Simulation summary

HSE predicts that Sc2WN4 (Fddd) has a unit cell volume (56 atoms) of 720.9 Å³ and a volume per atom of 12.87 Å³.
HSE gives MgZn3Cd6S2Te8 (P1) a unit cell volume of 617.9 Å³, a number of atoms in the cell of 20 and a volume per atom of 30.90 Å³.
TM gives MgYAgCu (F-43m) a unit cell volume of 308.2 Å³ and a number of formula units Z of 4.
LDA gives SrCa2Si (P4/mmm) a unit cell volume of 125.2 Å³ and a number of formula units Z of 1.
r²SCAN gives Mg2HgZnSeTe3 (Cm) a unit cell volume of 498.1 Å³, a number of formula units Z of 2 and a volume per atom of 31.13 Å³.
MS0 predicts that Na2AcYS4 (P2/m) has a unit cell volume of 199.7 Å³ and a number of formula units Z of 1.
GGA-PBE gives Ge3SSeTe (Cm) a unit cell volume (12 atoms) of 299.5 Å³.
r²SCAN predicts that RbSn2Br5 (I4/mcm) has a unit cell volume (Z = 4) of 1084 Å³.
r²SCAN gives K2BeSnTe4 (I-42m) a unit cell volume of 522.9 Å³, a number of formula units Z of 2 and a volume per atom of 32.68 Å³.
r²SCAN predicts that SrBiO3 (C2/c) has a unit cell volume of 624.0 Å³ and a number of atoms in the cell of 40.
r²SCAN predicts that BaIn2O4 (P6_322) has a unit cell volume of 269.9 Å³ and a number of formula units Z of 2.
HSE gives LaInN2 (I-42d) a unit cell volume (16 atoms) of 294.2 Å³ and a volume per atom of 18.39 Å³.
r²SCAN+U predicts that In2NpBr6 (P2_1/c) has a unit cell volume (18 atoms) of 661.3 Å³.
PBE0 gives chromic arsenate (CrAsO4) (I4_1md) a unit cell volume of 227.5 Å³ and a number of atoms in the cell of 24.
r²SCAN+rVV10 gives hexagonal perovskite Ba5Nb4O15 a unit cell volume of 341.3 Å³ and a number of atoms in the cell of 24.
GGA-PBE predicts that CsRbPtI6 (F-43m) has a unit cell volume (36 atoms) of 1610 Å³.